Calculated properties

| formula | space group | functional | remark | result |
|---|---|---|---|---|
| tetragonal yttrium oxychloride | P4/nmm, tetragonal | DFT-r2SCAN | - | average on-site IFC (Y) 203 N/m; average on-site IFC (O) 195 N/m; average on-site IFC (Cl) 64 N/m |
| amorphous Hf2Ta2O9 on GaN | - | r²SCAN with hybrid band edges | a learned potential made the glass | valence band offset (VBO, barrier for holes from GaN into Hf2Ta2O9) 1.34 eV |
| monoclinic Cl8InKPu2 | P2/m, monoclinic | r²SCAN+rVV10 | - | cell volume per atom 27.7 Å3/atom |
| hexagonal Mg6ScY | P-6m2, hexagonal | DFT-r2SCAN | - | incompressibility 44 GPa |
| rhombohedral Ga4Rh2RuSr | R-3m, rhombohedral | DFT-r2SCAN | - | resistivity–mean free path product along the worst axis 168 ×10⁻¹⁶ Ω m² |
| orthorhombic O12V3W2 | Pbcn, orthorhombic | r²SCAN+U | - | maximum atomic magnetic moment μ_max 0.61 μ_B; magnetization 0.13 T; Fermi-level spin polarization magnitude 100 %; min(E_non-FM) − EFM 9 meV per magnetic atom |
| monoclinic RuScZr | C2/m, monoclinic | DFT-r2SCAN | - | real relative permittivity (n² − k²) at 633 nm 1.0; absorptive part ε2 of the complex permittivity for 633 nm light 20 |
| hexagonal Nb2PtV3 | P63/mmc, hexagonal | DFT-r2SCAN | - | calculated energy gap 0.00 eV |
| bilayer Mn2Ga2S5 | - | r²SCAN+rVV10 | this method failed a lab check: work of separation | work of separation W_sep 0.267 J/m2 |
| tetragonal BeCu2GeSe4 | I-42m, tetragonal | Boltzmann equation in r²SCAN | without scattering by electrons | ratio of largest to smallest principal lattice thermal conductivity at room temperature from the phonon Boltzmann equation at the r²SCAN level 1.25; worst-direction phonon thermal conductivity kph at room temperature (Boltzmann transport, r2SCAN) 7.19 W m-1 K-1; orientation-averaged phonon thermal conductivity at room temperature from r²SCAN Boltzmann transport calculations 8.40 W m-1 K-1 |
| RhPd2Sn2 | Cmc21 | DFT-r2SCAN | - | main component Vzz of the EFG tensor at Rh -1.93 ×10²¹ V/m²; rhodium electric field gradient (EFG) asymmetry parameter 0.61 |
| monoclinic Bi3C3Nb2Zr4 | C2/c, monoclinic | DFT-r2SCAN | - | 4d-projected electron count per Zr site in the occupied bands 3.0; centre of gravity of the occupied Zr 4d states with respect to the Fermi energy -2.83 eV; 4d-projected electron count per Nb site in the occupied bands 4.1; centre of gravity of the occupied Nb 4d states with respect to the Fermi energy -2.82 eV; 2p-projected electron count per C site in the occupied bands 3.3; centre of gravity of the occupied C 2p states with respect to the Fermi energy -3.71 eV |
| rutile MgF2 | P42/mnm | DFT-r2SCAN | - | CBM shift per unit temperature at room temperature excluding lattice expansion -0.45 meV/K; CBM ZPR (fixed lattice) -280 meV; CB edge energy shift ΔEc at room temperature excluding lattice expansion -348 meV |
| orthorhombic Al3CuNi2 | Imma, orthorhombic | SevenNet-0 (machine-learned potential) | - | formation enthalpy -0.42 eV per atom |
| orthorhombic As2MoV | Pmc21, orthorhombic | DFT-r2SCAN | - | plasma energy 1.08 eV; root-mean-square Fermi velocity 1.48 ×10⁵ m/s; product of resistivity and mean free path 66.8 ×10⁻¹⁶ Ω m²; ωp,min 0.86 eV; largest principal plasma frequency 1.21 eV; figure of merit ρλ along the optimal transport axis 56.3 ×10⁻¹⁶ Ω m² |
| cubic BaPtSi | P213, cubic | r²SCAN + spin-orbit coupling | The undoped crystal's own electrons and holes change the coefficient by 10 μV/K or more up to 10²¹ per cm³ at 300 K, up to 10²¹ at 600 K and up to 10²¹ at 900 K, and the second set's often at heavier doping and lower temperature too. Those values hang on the overlap, and on giving electrons and holes the same relaxation time. HSE06 gives these bands no gap | intrinsic electron or hole concentration at room temperature 1e+21 per cm³; intrinsic electron or hole concentration at 600 K 1.1e+21 per cm³; intrinsic electron or hole concentration at 900 K 1.1e+21 per cm³ |